Hf2MoPd [Fm-3m] was studied in OFR2, where its conventional cell volume (Z = 4) equals 279.3 Å³.